DFT results

According to TM, tetragonal Zn2CuMgO4 in I-42m, no. 121 (remark: another spin order may be lower) has a magnetic moment of 1.00 μB per formula unit.

At the DFT (r2SCAN) level, Nb2Rh2B3 in C2/c shows a magnetic moment of 0.00 μB per formula unit.

At the DFT (r2SCAN) level, NaP in C2221 shows a magnetic moment of 0.00 μB per formula unit.

According to DFT (r2SCAN), rhombohedral Ni2La9As8 in R-3m, no. 166 has a magnetic moment of 0.6 μB per formula unit.

According to DFT (r2SCAN), orthorhombic ZnFe5N2 in Cmmm, no. 65 (remark: the magnetic order is undecided) has a magnetic moment of 11.49 μB per formula unit.

According to DFT (r2SCAN), tetragonal NpYH4 in P4/mmm, no. 123 (remark: doubtful: the cells may be in different spin or electronic states, so their differences needn't come from the stated change; another spin order may be lower) has a magnetic moment of 4.06 μB per formula unit.

According to DFT (PBEsol), orthorhombic AgRu in Cmmm, no. 65 has a magnetic moment of 0.46 μB per formula unit.

At the DFT (r2SCAN) level, semi-Heusler CuMnSb shows a magnetic moment of 0.00 μB per formula unit.

At the DFT (r2SCAN) level, LaEuPd2As2 in P-3m1 shows a magnetic moment of 0.00 μB per formula unit.

According to LDA+U, tetragonal NiIn2F4 in I4/mmm, no. 139 (remark: not the ground state) has a magnetic moment of 2.00 μB per formula unit.

At the r2SCAN+rVV10 level, triclinic WAlO5 in P-1, no. 2 (remark: the magnetic order is undecided) shows a magnetic moment of 0.50 μB per formula unit.

At the DFT (r2SCAN) level, hexagonal PdTbAs in P6_3mc, no. 186 (remark: 4f moments left out) shows a magnetic moment of 0.00 μB per formula unit.

According to DFT (PBEsol), rhombohedral MoB3 in R-3m, no. 166 has a magnetic moment of 0.00 μB per formula unit.

According to DFT (r2SCAN), monoclinic Cu2KH3Se2O10 in C2/m, no. 12 has a magnetic moment of 2.00 μB per formula unit.

According to r2SCAN+rVV10, InSbO4 in Cmmm has a magnetic moment of 0.00 μB per formula unit.

At the DFT (PBEsol) level, RbCo3O6 in C2/m (remark: other calculations of this phase find no net moment) shows a magnetic moment of 2.00 μB per formula unit.

According to hybrid DFT (HSE06), rhombohedral YLiS2 in R-3m, no. 166 has a magnetic moment of 0.00 μB per formula unit.

According to PBE+U, monoclinic Cr6Rb2O13 in C2/m, no. 12 (remark: another spin order may be lower) has a magnetic moment of 11.99 μB per formula unit.

According to DFT (PBE), tetragonal PrLa3O4Cl4 in I4mm, no. 107 (remark: another spin order may be lower) has a magnetic moment of 2.00 μB per formula unit.

According to DFT (r2SCAN), orthorhombic Hf4AsN4Te in Cmmm, no. 65 has a magnetic moment of 0.00 μB per formula unit.

At the DFT (r2SCAN) level, tetragonal CuCl2 in I4_1/a, no. 88 shows a magnetic moment of 1.00 μB per formula unit.

According to DFT (r2SCAN), BaZn2Ge2 in I4/mmm has a magnetic moment of 0.00 μB per formula unit.

According to r2SCAN+U, CaNiSi4O10 in P2 has a magnetic moment of 2.00 μB per formula unit.

At the r2SCAN+rVV10 level, tetragonal PdCs2F4 in P4/mmm, no. 123 shows a magnetic moment of 0.00 μB per formula unit.

At the DFT (PBEsol) level, tetragonal VAgBaNaSe4 in I-4, no. 82 (remark: another spin order may be lower) shows a magnetic moment of 1.00 μB per formula unit.

At the r2SCAN+rVV10 level, trigonal EuNa2S2 in P-3m1, no. 164 shows a magnetic moment of 7.0 μB per formula unit.

At the r2SCAN+U level, triclinic Fe2BaF7 in P-1, no. 2 shows a magnetic moment of 1.0 μB per formula unit.

According to DFT (r2SCAN), monoclinic RhBi3Y12Se8 in C2/m, no. 12 has a magnetic moment of 0.00 μB per formula unit.

According to DFT (PBE), rhombohedral IrCsTe2 in R-3m, no. 166 has a magnetic moment of 0.00 μB per formula unit.

According to HSE06+D3, Mg(SO3F)2·H2O in P2/c has a magnetic moment of 0.00 μB per formula unit.

At the DFT (r2SCAN) level, V6AuSi in Pm-3 shows a magnetic moment of 3.22 μB per formula unit.

According to DFT (r2SCAN), trigonal NbRb2F6 in P-3m1, no. 164 has a magnetic moment of 0.00 μB per formula unit.